Computed values

NaEuB₁₂ in Fm-3m was studied in r2SCAN meta-GGA, where its volume equals 10 Å³ per atom.
Ca5AgO6 in C2/m was studied in r2SCAN+SOC, where its orbital moments (spins along b, Ag) equals 0.030 μB and its orbital moments (spins along [101], Ag) equals 0.030 μB.
Within r2SCAN+SOC, K₂NaGaAs₂ in Ibam is found to have a undoped Seebeck coefficient (a, 900 K) of -406 μV/K, a undoped Seebeck coefficient (b, 900 K) of -845 μV/K and a undoped Seebeck coefficient (c, 900 K) of -727 μV/K.
WAsBi in I4/mmm (at the lattice parameters of WSbBi) was studied in r2SCAN meta-GGA, where its density of states within about 0.2 eV of the Fermi level equals 0.664 states/eV per atom.
Within r2SCAN+rVV10, monolayer PdSe2 on ZrSiS is found to have a unrelaxed work of separation of 0.305 J/m², a spacing of 3.00 Å, a work function of the contact of 4.87 eV and a change of vacuum level on adding the sheet of -0.0133 eV.
Within r2SCAN+rVV10 shifted to the HSE06 gap, Rb₂Ca₂SbP in P4mm is found to have a computed onset above band gap of 0.14 eV, an onset of direct absorption at 10 per μm of 2.73 eV, a direct absorption at 589 nm of 0.00 per μm and an efficiency of an ideal solar cell 0.5 μm thick by direct absorption of 15.4 %.
Within r2SCAN meta-GGA, Bi₄V₂O₁₁ in Cm is found to have a spontaneous polarisation of 69.2 μC/cm², a switching barrier upper bound of 52.8 meV/atom, a polar well depth upper bound of 52.8 meV/atom, an ideal switching field upper bound of 13.4 MV/cm and a non-polar reference's energy above the crystal of 52.8 meV/atom.
TlIn2UCl8 in P2/m was studied in r2SCAN+rVV10, where its energy above hull equals 149 meV/atom, its cohesive energy equals 3.52 eV/atom, its density equals 4.16 g/cm³ and its formation energy with spin-orbit coupling equals -1.500 eV/atom.